Task: estimate the DFT-PBE result for YAg₃ [Fm3̄m, #225].
Answer: conventional cell volume (Z = 4) 332.7 Å³ and volume per atom 20.79 Å³

Q: What does PBEsol+D3 give for CaOF [C2/m, #12]?
A: The conventional cell volume is 152.3 Å³, the number of atoms in the cell is 12 and the volume per atom is 12.69 Å³.

Q: What does r²SCAN+rVV10 give for double perovskite tricalcium tungstate?
A: The conventional cell volume (20 atoms) is 254.2 Å³.

Task: estimate the DFT-r2SCAN result for niobium(II) oxide [Pm3̄m, #221].
Answer: conventional cell volume (Z = 3) 75.00 Å³

Q: What does r²SCAN+rVV10 give for orthorhombic CsPbBr3 [Pnma]?
A: The conventional cell volume is 782.8 Å³, the number of atoms in the cell is 20 and the volume per atom is 39.14 Å³.

Q: What does DFT (LDA) give for C₁₄H₁₂F₄At₂N₂ [P2₁/c, #14]?
A: The conventional cell volume (Z = 2) is 759.7 Å³ and the volume per atom is 11.17 Å³.

Task: estimate the r²SCAN+rVV10 result for NpB₆O₁₂ [R3̄, #148].
Answer: conventional cell volume (hexagonal axes, Z = 3) 627.6 Å³

Task: estimate the DFT-PBEsol result for TaFe₂ [Fd3̄m, #227].
Answer: conventional cell volume 300.6 Å³, number of formula units Z 8 and volume per atom 12.52 Å³

Q: What does DFT-r2SCAN give for anti-Ruddlesden-Popper Sr₄P₂O?
A: The conventional cell volume is 370.7 Å³ and the number of formula units Z is 2.

Task: estimate the r²SCAN+rVV10 result for Nb2O3I4 [P21/m].
Answer: conventional cell volume (Z = 2) 461.7 Å³ and volume per atom 25.65 Å³

Task: estimate the DFT-PBEsol result for TaW₃CN₃ [Pmm2, #25].
Answer: conventional cell volume (8 atoms) 81.91 Å³

Q: What does RPBE give for hexagonal La2O3 [P-3m1]?
A: The conventional cell volume is 85.58 Å³ and the number of formula units Z is 1.